[r2SCAN] Ti4MoN4 in I4/m, no. 87: conventional cell volume = 187.0 Å³, number of formula units Z = 2